Computed values

1. orthorhombic WO3 (Pbcm), +0.75% strain applied along the [100] axis: DFT-PBEsol min. optical phonon freq. at Γ (imag. as negative) -25.85 cm-1
2. cubic IrPSe (P2_13): DFT (LDA) heat of formation -0.72 eV per atom
3. cubic CuPt4Y (F-43m): DFT (r2SCAN) Y 4d PDOS at E_F (states/eV/Y atom) 0.52, Pt 5d PDOS at E_F (states/eV/Pt atom) 0.63, Cu 3d PDOS at E_F (states/eV/Cu atom) 0.065
4. ZrTaSe4 (C2/m): r2SCAN+rVV10 reflectance at 450 nm 26 %, reflectance at 550 nm 38 %, reflectance at 633 nm 43 %, reflectance at 650 nm 42 %
5. trigonal RuTiCl6 (P31m): r2SCAN+U+rVV10 basal-plane hole effective mass 12 m₀, hole mass parallel to the c-axis 23 m₀
6. GaP(100)/SrO(100) interface: r2SCAN+rVV10 W_sep 0.942 J m⁻², shortest interatomic distance across the interface 1.88 angstrom, interfacial dipole 2.59 eV
7. Ca3SnS4 (P4/mmm): DFT (r2SCAN) splitting of the top two valence bands 2.79 eV
8. rhombohedral Ca8Li2O9 (R-3m), temperature: 300, grain: 20: DFT (r2SCAN) κ_L along the highest-κ direction at 300 K (r2SCAN, BTE) 14.07 W/mK, average lattice thermal conductivity κ_L at 300 K without isotope scattering (Boltzmann transport equation, r2SCAN) 13.25 W/mK, four-phonon contribution to the total scattering rate of heat-carrying phonons at 300 K (BTE, r2SCAN) 10.0 %, phonon mean free path at 50% cumulative lattice thermal conductivity at 300 K (BTE, r2SCAN) 19.6 nm, r2SCAN phonon thermal conductivity in the a direction at 300 K from Boltzmann transport theory 14.07 W/mK, κ_ph(300 K) parallel to b from the Peierls–Boltzmann equation at the r²SCAN level 14.07 W/mK